Calculated properties

HfTaSnSe6 in P3m1, trigonal; r²SCAN+D3(BJ); formation energy from the elements -0.9 eV/atom